Simulation summary

- CoRuSi [P4/nmm]: PBEsol+SOC magnetic moment 0.47 μB/formula unit
- C17H11Cl2CuN3 [P-1]: r²SCAN+rVV10 magnetic moment 0.00 μB/formula unit
- Al5Sb3Te3 [Pmm2]: r²SCAN+rVV10 magnetic moment 0.00 μB/formula unit
- Heusler Pd2TiSn [Fm-3m]: SCAN magnetic moment 0.00 μB/formula unit
- SrInAs [P4/nmm]: r²SCAN+rVV10 magnetic moment 0.00 μB/formula unit
- SnGe [P6_3mc]: r²SCAN magnetic moment 0.00 μB/formula unit
- Hf2In2Ba5O11F2 [I4/mmm]: r²SCAN magnetic moment 0.00 μB/formula unit
- ReOCl3 [C2/m]: r²SCAN+rVV10 magnetic moment 0.00 μB/formula unit